Ba2Sr3Ga3Pa3TiO18 in P3 by r²SCAN => unit cell volume (30 atoms) 424.5 Å³
NbV5Cr6 in No. 71 by r²SCAN => unit cell volume 317.5 Å³, number of atoms in the cell 24
Sc4InGeC2 in No. 187 by r²SCAN => unit cell volume 140.8 Å³, number of formula units Z 1
La3IrSn in Pnma by r²SCAN => unit cell volume (20 atoms) 620.0 Å³
C40 CrSi2 in P6222 by r²SCAN => unit cell volume (9 atoms) 104.2 Å³
zinc blende InAs by r²SCAN+D4 => unit cell volume 225.6 Å³, number of formula units Z 4
LiSrN in No. 187 by r²SCAN+rVV10 => unit cell volume (Z = 1) 42.66 Å³
Pt6Pd5Ga in No. 71 by PET-OMat-S (machine-learned potential) => unit cell volume (Z = 2) 368.0 Å³
NaCuC2 in No. 123 by B3PW91 => unit cell volume 72.29 Å³, number of formula units Z 1
TiSiS4 in No. 115 by DFT-LDA => unit cell volume 123.3 Å³, number of atoms in the cell 6, volume per atom 20.56 Å³
WC2 in No. 180 by MACE-MPA-0 (machine-learned potential) => unit cell volume (9 atoms) 75.65 Å³, volume per atom 8.405 Å³
BiSeCl in No. 62 by r²SCAN+rVV10 => unit cell volume (12 atoms) 341.3 Å³, volume per atom 28.44 Å³
NbSiC2 in No. 160 by MACE-MPA-0 (machine-learned potential) => unit cell volume (hexagonal axes, Z = 3) 152.9 Å³
YCu4P2 in P42/mnm by PET-OMat-S (machine-learned potential) => unit cell volume (14 atoms) 198.9 Å³, volume per atom 14.21 Å³
Tl6TaVS8 in No. 215 by r²SCAN => unit cell volume (16 atoms) 451.4 Å³
In3NAs2 in No. 119 by PET-MAD-S 1.6 (machine-learned potential) => unit cell volume (12 atoms) 281.0 Å³